Calculated properties

AlCu₃Ga₄La₂ in P4̄m2, No. 115 was studied in r2SCAN, where its shortest Cu–Ga bond length equals 2.45 Å, its shortest Ga–Al bond length equals 2.57 Å and its shortest La–Ga bond length equals 3.23 Å.